Calculated properties

Formula  Space group  Functional  Cell volume per atom [Å3/atom]
BaMgO₂  P4/nmm  HSE06 hybrid DFT  15.0